Calculated properties

Formula, Space group, Method, Result
AcCrO4Br, C2/m, r²SCAN, 4p orbital population per Br atom (occupied states) 5.3; VBM-referenced center of mass of the occupied Br 4p partial DOS -1.14 eV; 2p orbital population per O atom (occupied states) 4.6; VBM-referenced center of mass of the occupied O 2p partial DOS -3.70 eV
La2Pd4ZnGa3, P-4m2, r²SCAN, 5d orbital population per La atom (occupied states) 2.0; occupied La 5d band centre relative to E_F -2.44 eV; 4f orbital population per La atom (occupied states) 0.2; occupied La 4f band centre relative to E_F -1.87 eV; 4d orbital population per Pd atom (occupied states) 9.3; occupied Pd 4d band centre relative to E_F -3.41 eV